Q: What does r2SCAN+rVV10 give for an InBi(001) (P4/nmm)/LuVO4(110) (I41/amd) junction (remark: this method failed a lab check: work of separation)?
A: The work of separation is 0.31 J/m².

Task: estimate the r2SCAN+rVV10 result for an Al(111) (Fm-3m)/YAg(111) (Pm-3m) junction.
Answer: work of separation 2.14 J/m², shortest distance across 2.56 Å and contact potential 0.752 eV

Task: estimate the r2SCAN+rVV10 result for Fm-3m Li2S(111) on Fm-3m BaTe(100).
Answer: work of separation 0.378 J/m², shortest distance across 2.74 Å and interface dipole -0.494 eV

Task: estimate the r2SCAN+rVV10 result for an In(110) (I4/mmm)/LaMg3(100) (Fm-3m) junction.
Answer: work of separation 1.73 J/m², shortest distance across 2.81 Å and contact potential 0.991 eV

Task: estimate the r2SCAN+rVV10 result for a MoP(10-10) (P-6m2)/BeAl2O4(010) (Pnma) junction (remark: this method failed a lab check: work of separation).
Answer: work of separation 0.781 J/m²

Q: What does r2SCAN+rVV10 give for I-42d ZnGeP2(110) on I-42d CuGaS2(110)?
A: The work of separation is 1.71 J/m², the shortest distance across is 2.22 Å and the interface dipole is -0.0209 eV.

Q: What does r2SCAN+rVV10 give for a HfGe2(010) (Cmcm)/AlGaN2(100) (Pmc21) [wurtzite (11-20)] junction (remark: this method failed a lab check: work of separation)?
A: The work of separation is 2.65 J/m².

Q: What does r2SCAN+rVV10 give for a NdGa2(10-11) (P6/mmm)/YGa2(10-11) (P6/mmm) junction?
A: The work of separation is 2.57 J/m², the shortest distance across is 2.41 Å and the contact potential is -0.247 eV.

Q: What does r2SCAN+rVV10 give for a Li(111) (Im-3m)/TaIr3(111) (Pm-3m) junction, coincidence cell 2?
A: The work of separation is 2.77 J/m², the shortest distance across is 2.54 Å and the contact potential is -2.52 eV.

Task: estimate the r2SCAN+rVV10 result for a Ni3Se2(01-12) (R32)/Mo2C(010) (Pbcn) junction.
Answer: work of separation 2.84 J/m², shortest distance across 1.86 Å and contact potential 0.68 eV

Q: What does r2SCAN+rVV10 give for a Ho(10-10) (P63/mmc)/LaAlO3(110) (Pm-3m) junction (remark: this method failed a lab check: work of separation)?
A: The work of separation is 2.54 J/m².

Q: What does r2SCAN+rVV10 give for a Ca2Sn(100) (Pnma)/Ge2ON2(010) (Cmc21) junction?
A: The work of separation is 2.85 J/m², the shortest distance across is 2.26 Å and the interface dipole is -1.30 eV.

Task: estimate the r2SCAN+rVV10 result for an AgIn5Se8(001) (P-42m)/Cu2ZnGeSe4(001) (I-42m) junction.
Answer: work of separation 0.736 J/m², shortest distance across 2.41 Å and interface dipole -0.364 eV

Task: estimate the r2SCAN+rVV10 result for P4/nmm NdOCl(001) on Fd-3m Ge(100).
Answer: work of separation 0.395 J/m², shortest distance across 3.45 Å and interface dipole 0.927 eV

Q: What does r2SCAN+rVV10 give for Pnma NdGaO3(100) on Pm-3m LaAlO3(110)?
A: The work of separation is 3.68 J/m², the shortest distance across is 1.88 Å and the interface dipole is 0.479 eV.

Q: What does r2SCAN+rVV10 give for a TiB2(10-12) (P6/mmm)/W(110) (Im-3m) junction?
A: The work of separation is 4.55 J/m², the shortest distance across is 2.18 Å and the contact potential is -1.48 eV.

Q: What does r2SCAN+rVV10 give for a PdGe(011) (Pnma)/Cu2GeTe3(010) (Imm2) junction?
A: The work of separation is 1.03 J/m², the shortest distance across is 2.35 Å and the contact potential is 0.04 eV.

Task: estimate the r2SCAN+rVV10 result for a Ni2Ge(100) (Pnma)/CdSe(11-20) (P63mc) junction (remark: this method failed a lab check: work of separation).
Answer: work of separation 1.10 J/m²

Task: estimate the r2SCAN+rVV10 result for Fm-3m Pt(100) on F-43m CdSe(100) (remark: this method failed a lab check: work of separation).
Answer: work of separation 2.59 J/m²

Task: estimate the r2SCAN+rVV10 result for P-1 In4Sn3O12(001) on R-3c RhF3(0001).
Answer: work of separation 1.98 J/m², shortest distance across 1.93 Å and interface dipole -1.36 eV

Task: estimate the r2SCAN+rVV10 result for P42/mnm SnO2(101) on Pnnm RuSb2(010), fit 3.
Answer: work of separation 1.28 J/m², shortest distance across 1.97 Å and interface dipole 0.578 eV

Task: estimate the r2SCAN+rVV10 result for a LuPd(100) (Pm-3m)/RuIn3(001) (P42/mnm) junction (remark: this method failed a lab check: work of separation).
Answer: work of separation 2.72 J/m²

Q: What does r2SCAN+rVV10 give for a Gd2BiO2(101) (I4/mmm)/MoP2(111) (Cmc21) junction, coincidence cell 3?
A: The work of separation is 1.19 J/m², the shortest distance across is 1.68 Å and the contact potential is -2.60 eV.

Q: What does r2SCAN+rVV10 give for Ag(111) on a B-ended Mo2B(001) substrate?
A: The work of separation is 2.53 J/m², the work of adhesion (at most twice the metal's surface energy) is 2.48 J/m², the contact angle is 0 degrees and the spacing is 1.80 Å.